| compound | space group | theory | atomic volume [A^3/atom] |
|---|---|---|---|
| monoclinic GeMn2Si | P21, No. 4 | r2SCAN | 12.6 |
| orthorhombic BrF2LiPb | Cmcm, No. 63 | r2SCAN | 19.0 |